Within PBEsol+DMFT, Ba2TiCuN (P4/mmm) is found to have an electronic specific heat coefficient Cel/T of 22.505 mJ/(mol K²).
Within PBEsol+DMFT, WVS4 (R3m) is found to have an electronic specific heat coefficient Cel/T of 11.148 mJ/(mol K²).
Within PBEsol+DMFT, Co3Cu3Sn2 (Pmmm) (-1% uniaxial deformation along [010]) is found to have an electronic specific heat coefficient Cel/T of 38.896 mJ/(mol K²).
Nb2WTiO8 (Cmmm) was studied in PBEsol+DMFT, where its electronic specific heat coefficient Cel/T equals 17.22 mJ/(mol K²).